{"formula": "BaPtGeO6", "sg": "P312", "xc": "r2SCAN meta-GGA", "B/G": 2.54, "longitudinal wave speed c_L [km s⁻¹]": 4.95, "v_t [km s⁻¹]": 2.51, "average sound speed v_avg [km s⁻¹]": 2.82, "Debye temp. [K]": 343, "theoretical minimum κ_L [W/m-K]": 0.93}
{"formula": "BaPd2InGe", "sg": "P4/nmm", "xc": "r2SCAN meta-GGA", "remark": "metallic, and in good metals electrons carry most of the heat", "B/G": 4.00, "longitudinal wave speed c_L [km s⁻¹]": 3.59, "v_t [km s⁻¹]": 1.56, "average sound speed v_avg [km s⁻¹]": 1.76, "Debye temp. [K]": 185, "theoretical minimum κ_L [W/m-K]": 0.47}
{"formula": "Rb3La3PaSe8", "sg": "R-3m", "xc": "r2SCAN+rVV10", "B/G": 1.70, "longitudinal wave speed c_L [km s⁻¹]": 3.41, "v_t [km s⁻¹]": 1.96, "average sound speed v_avg [km s⁻¹]": 2.18, "Debye temp. [K]": 198, "theoretical minimum κ_L [W/m-K]": 0.38}
{"formula": "Cu4MnSi2S7", "sg": "C2", "xc": "r2SCAN meta-GGA", "B/G": 2.46, "longitudinal wave speed c_L [km s⁻¹]": 5.80, "v_t [km s⁻¹]": 2.98, "average sound speed v_avg [km s⁻¹]": 3.33, "Debye temp. [K]": 379, "theoretical minimum κ_L [W/m-K]": 0.95}
{"formula": "ordered Ba0.25Sr0.75S", "sg": "P4/mmm", "xc": "r2SCAN+rVV10", "B/G": 1.59, "longitudinal wave speed c_L [km s⁻¹]": 4.99, "v_t [km s⁻¹]": 2.92, "average sound speed v_avg [km s⁻¹]": 3.24, "Debye temp. [K]": 315, "theoretical minimum κ_L [W/m-K]": 0.64}
{"formula": "C24H26Br2Si2", "sg": "P-1", "xc": "r2SCAN+rVV10", "B/G": 2.30, "longitudinal wave speed c_L [km s⁻¹]": 3.23, "v_t [km s⁻¹]": 1.70, "average sound speed v_avg [km s⁻¹]": 1.90, "Debye temp. [K]": 254, "theoretical minimum κ_L [W/m-K]": 0.75}
{"formula": "Y3Pt2ZnIn3", "sg": "P-62m", "xc": "r2SCAN meta-GGA", "remark": "metallic, and in good metals electrons carry most of the heat", "B/G": 2.15, "longitudinal wave speed c_L [km s⁻¹]": 4.14, "v_t [km s⁻¹]": 2.22, "average sound speed v_avg [km s⁻¹]": 2.48, "Debye temp. [K]": 264, "theoretical minimum κ_L [W/m-K]": 0.61}
{"formula": "AgAu2Zn2", "sg": "C2/m", "xc": "r2SCAN meta-GGA", "remark": "metallic, and in good metals electrons carry most of the heat", "B/G": 4.25, "longitudinal wave speed c_L [km s⁻¹]": 3.52, "v_t [km s⁻¹]": 1.49, "average sound speed v_avg [km s⁻¹]": 1.68, "Debye temp. [K]": 199, "theoretical minimum κ_L [W/m-K]": 0.57}
{"formula": "C8H8Cl2N4", "sg": "P-1", "xc": "r2SCAN+rVV10", "B/G": 2.04, "longitudinal wave speed c_L [km s⁻¹]": 3.56, "v_t [km s⁻¹]": 1.94, "average sound speed v_avg [km s⁻¹]": 2.16, "Debye temp. [K]": 296, "theoretical minimum κ_L [W/m-K]": 0.87}
{"formula": "YIrGe2", "sg": "Immm", "xc": "r2SCAN meta-GGA", "remark": "metallic, and in good metals electrons carry most of the heat", "B/G": 2.21, "longitudinal wave speed c_L [km s⁻¹]": 4.79, "v_t [km s⁻¹]": 2.54, "average sound speed v_avg [km s⁻¹]": 2.84, "Debye temp. [K]": 317, "theoretical minimum κ_L [W/m-K]": 0.77}
{"formula": "Ti2AuGa3", "sg": "Imm2", "xc": "r2SCAN meta-GGA", "remark": "metallic, and in good metals electrons carry most of the heat", "B/G": 2.04, "longitudinal wave speed c_L [km s⁻¹]": 5.00, "v_t [km s⁻¹]": 2.72, "average sound speed v_avg [km s⁻¹]": 3.04, "Debye temp. [K]": 360, "theoretical minimum κ_L [W/m-K]": 0.92}
{"formula": "HoGa", "sg": "Cmcm", "xc": "r2SCAN meta-GGA", "remark": "metallic, and in good metals electrons carry most of the heat", "B/G": 1.52, "longitudinal wave speed c_L [km s⁻¹]": 4.11, "v_t [km s⁻¹]": 2.43, "average sound speed v_avg [km s⁻¹]": 2.69, "Debye temp. [K]": 281, "theoretical minimum κ_L [W/m-K]": 0.61}
{"formula": "Rh2IrTe6", "sg": "C2/m", "xc": "r2SCAN meta-GGA", "remark": "metallic, and in good metals electrons carry most of the heat", "B/G": 1.83, "longitudinal wave speed c_L [km s⁻¹]": 4.17, "v_t [km s⁻¹]": 2.34, "average sound speed v_avg [km s⁻¹]": 2.60, "Debye temp. [K]": 268, "theoretical minimum κ_L [W/m-K]": 0.59}
{"formula": "Dy3NSe3", "sg": "Pnma", "xc": "r2SCAN meta-GGA", "B/G": 2.02, "longitudinal wave speed c_L [km s⁻¹]": 3.78, "v_t [km s⁻¹]": 2.07, "average sound speed v_avg [km s⁻¹]": 2.31, "Debye temp. [K]": 241, "theoretical minimum κ_L [W/m-K]": 0.54}
{"formula": "BiGaWO6", "sg": "P-31c", "xc": "r2SCAN meta-GGA", "B/G": 2.30, "longitudinal wave speed c_L [km s⁻¹]": 5.41, "v_t [km s⁻¹]": 2.84, "average sound speed v_avg [km s⁻¹]": 3.17, "Debye temp. [K]": 405, "theoretical minimum κ_L [W/m-K]": 1.1}
{"formula": "MgCoSb", "sg": "R-3m", "xc": "r2SCAN meta-GGA", "remark": "metallic, and in good metals electrons carry most of the heat", "B/G": 1.38, "longitudinal wave speed c_L [km s⁻¹]": 4.93, "v_t [km s⁻¹]": 3.00, "average sound speed v_avg [km s⁻¹]": 3.31, "Debye temp. [K]": 376, "theoretical minimum κ_L [W/m-K]": 0.88}
{"formula": "C7H13Cl3HgN2", "sg": "Cc", "xc": "r2SCAN+rVV10", "B/G": 2.41, "longitudinal wave speed c_L [km s⁻¹]": 2.68, "v_t [km s⁻¹]": 1.38, "average sound speed v_avg [km s⁻¹]": 1.55, "Debye temp. [K]": 204, "theoretical minimum κ_L [W/m-K]": 0.59}
{"formula": "AlH5C6OCl2", "sg": "P-1", "xc": "r2SCAN+rVV10", "B/G": 2.28, "longitudinal wave speed c_L [km s⁻¹]": 3.32, "v_t [km s⁻¹]": 1.75, "average sound speed v_avg [km s⁻¹]": 1.95, "Debye temp. [K]": 250, "theoretical minimum κ_L [W/m-K]": 0.70}
{"formula": "Ta2CrFe", "sg": "Fm-3m", "xc": "r2SCAN meta-GGA", "remark": "metallic, and in good metals electrons carry most of the heat", "B/G": 2.09, "longitudinal wave speed c_L [km s⁻¹]": 5.27, "v_t [km s⁻¹]": 2.85, "average sound speed v_avg [km s⁻¹]": 3.18, "Debye temp. [K]": 391, "theoretical minimum κ_L [W/m-K]": 1.0}
{"formula": "La4Mg3In", "sg": "R-3m", "xc": "r2SCAN meta-GGA", "remark": "metallic, and in good metals electrons carry most of the heat", "B/G": 1.76, "longitudinal wave speed c_L [km s⁻¹]": 3.63, "v_t [km s⁻¹]": 2.07, "average sound speed v_avg [km s⁻¹]": 2.30, "Debye temp. [K]": 217, "theoretical minimum κ_L [W/m-K]": 0.44}
{"formula": "LaPtCu", "sg": "P-6m2", "xc": "r2SCAN meta-GGA", "remark": "metallic, and in good metals electrons carry most of the heat", "B/G": 5.63, "longitudinal wave speed c_L [km s⁻¹]": 3.43, "v_t [km s⁻¹]": 1.30, "average sound speed v_avg [km s⁻¹]": 1.47, "Debye temp. [K]": 157, "theoretical minimum κ_L [W/m-K]": 0.43}
{"formula": "CaPdF6", "sg": "R-3", "xc": "r2SCAN meta-GGA", "B/G": 1.35, "longitudinal wave speed c_L [km s⁻¹]": 3.32, "v_t [km s⁻¹]": 2.03, "average sound speed v_avg [km s⁻¹]": 2.24, "Debye temp. [K]": 275, "theoretical minimum κ_L [W/m-K]": 0.70}
{"formula": "Ni2AuSe3", "sg": "P-3m1", "xc": "r2SCAN meta-GGA", "remark": "metallic, and in good metals electrons carry most of the heat", "B/G": 3.21, "longitudinal wave speed c_L [km s⁻¹]": 3.60, "v_t [km s⁻¹]": 1.69, "average sound speed v_avg [km s⁻¹]": 1.90, "Debye temp. [K]": 216, "theoretical minimum κ_L [W/m-K]": 0.57}
{"formula": "Y6Si2Te3Se", "sg": "C2/m", "xc": "r2SCAN+rVV10", "remark": "metallic, and in good metals electrons carry most of the heat", "B/G": 1.57, "longitudinal wave speed c_L [km s⁻¹]": 4.88, "v_t [km s⁻¹]": 2.86, "average sound speed v_avg [km s⁻¹]": 3.18, "Debye temp. [K]": 316, "theoretical minimum κ_L [W/m-K]": 0.66}
{"formula": "PtGeSb", "sg": "P2_1/c", "xc": "r2SCAN meta-GGA", "remark": "metallic, and in good metals electrons carry most of the heat", "B/G": 1.69, "longitudinal wave speed c_L [km s⁻¹]": 4.57, "v_t [km s⁻¹]": 2.63, "average sound speed v_avg [km s⁻¹]": 2.92, "Debye temp. [K]": 317, "theoretical minimum κ_L [W/m-K]": 0.73}
{"formula": "RaNiIO6", "sg": "P312", "xc": "r2SCAN meta-GGA", "B/G": 2.34, "longitudinal wave speed c_L [km s⁻¹]": 4.89, "v_t [km s⁻¹]": 2.55, "average sound speed v_avg [km s⁻¹]": 2.86, "Debye temp. [K]": 343, "theoretical minimum κ_L [W/m-K]": 0.91}
{"formula": "KCaRhH6", "sg": "F-43m", "xc": "r2SCAN meta-GGA", "B/G": 1.79, "longitudinal wave speed c_L [km s⁻¹]": 4.81, "v_t [km s⁻¹]": 2.72, "average sound speed v_avg [km s⁻¹]": 3.02, "Debye temp. [K]": 396, "theoretical minimum κ_L [W/m-K]": 1.1}
{"formula": "Ta4Cr", "sg": "I4/m", "xc": "r2SCAN meta-GGA", "remark": "metallic, and in good metals electrons carry most of the heat", "B/G": 3.59, "longitudinal wave speed c_L [km s⁻¹]": 4.33, "v_t [km s⁻¹]": 1.95, "average sound speed v_avg [km s⁻¹]": 2.20, "Debye temp. [K]": 256, "theoretical minimum κ_L [W/m-K]": 0.70}
{"formula": "Mn3Ta2O8", "sg": "I4_1/a", "xc": "r2SCAN+U", "B/G": 2.91, "longitudinal wave speed c_L [km s⁻¹]": 5.35, "v_t [km s⁻¹]": 2.60, "average sound speed v_avg [km s⁻¹]": 2.92, "Debye temp. [K]": 379, "theoretical minimum κ_L [W/m-K]": 1.1}
{"formula": "Ti5Co4Ga", "sg": "P4/mmm", "xc": "r2SCAN meta-GGA", "remark": "metallic, and in good metals electrons carry most of the heat", "B/G": 1.91, "longitudinal wave speed c_L [km s⁻¹]": 6.30, "v_t [km s⁻¹]": 3.49, "average sound speed v_avg [km s⁻¹]": 3.89, "Debye temp. [K]": 483, "theoretical minimum κ_L [W/m-K]": 1.3}
{"formula": "hexagonal La2O2S", "xc": "r2SCAN meta-GGA", "B/G": 1.98, "longitudinal wave speed c_L [km s⁻¹]": 5.53, "v_t [km s⁻¹]": 3.04, "average sound speed v_avg [km s⁻¹]": 3.38, "Debye temp. [K]": 372, "theoretical minimum κ_L [W/m-K]": 0.88}
{"formula": "ScPSe2S2", "sg": "P-1", "xc": "r2SCAN+rVV10", "B/G": 1.44, "longitudinal wave speed c_L [km s⁻¹]": 3.39, "v_t [km s⁻¹]": 2.04, "average sound speed v_avg [km s⁻¹]": 2.25, "Debye temp. [K]": 233, "theoretical minimum κ_L [W/m-K]": 0.50}